DFT results

At the r2SCAN+U+rVV10 level, FeIBr5 [C2/c] shows a states at the Fermi level per eV per atom of its element (Fe 3d) of 0.42, a states at the Fermi level per eV per atom of its element (I 5p) of 0.59 and a states at the Fermi level per eV per atom of its element (Br 4p) of 0.11.
According to r2SCAN+rVV10, the Ca-Pd-Bi compound CaPdBi [F-43m] has a states at the Fermi level per eV per atom of its element (Ca 3d) of 0.46, a states at the Fermi level per eV per atom of its element (Pd 4d) of 0.47, a states at the Fermi level per eV per atom of its element (Bi 6s) of 0.016 and a states at the Fermi level per eV per atom of its element (Bi 6p) of 1.07.
According to r2SCAN meta-GGA, the Ba-Pt-Zn compound BaPtZn3 [Imma] has a states at the Fermi level per eV per atom of its element (Ba 5d) of 1.35, a states at the Fermi level per eV per atom of its element (Pt 5d) of 0.29 and a states at the Fermi level per eV per atom of its element (Zn 3d) of 0.012.
At the r2SCAN meta-GGA level, the Hf-Zr-Mn-Co compound HfZrMnCo [P4mm] shows a states at the Fermi level per eV per atom of its element (Hf 5d) of 0.56, a states at the Fermi level per eV per atom of its element (Zr 4d) of 0.70, a states at the Fermi level per eV per atom of its element (Mn 3d) of 0.84 and a states at the Fermi level per eV per atom of its element (Co 3d) of 0.23.